Gd2W2O9 in P21/c, at 600 K
functional: r2SCAN
frequency below which heat is carried in 100 nm grains (50%): 51 cm-1
frequency below which heat is carried in 100 nm grains (90%): 265 cm-1

Ca₂O₈Pd₃ in C2/m, monoclinic, at 600 K
functional: r2SCAN
frequency below which heat is carried in 100 nm grains (50%): 98 cm-1
frequency below which heat is carried in 100 nm grains (90%): 233 cm-1

Bi₅La₃O₁₂ in I-43m, cubic, at 300 K
functional: r2SCAN
frequency below which heat is carried in 100 nm grains (50%): 30 cm-1
frequency below which heat is carried in 100 nm grains (90%): 144 cm-1

CoCs₂O₃ in Cmce, orthorhombic, at 300 K
functional: r2SCAN+U
frequency below which heat is carried in 100 nm grains (50%): 38 cm-1
frequency below which heat is carried in 100 nm grains (90%): 263 cm-1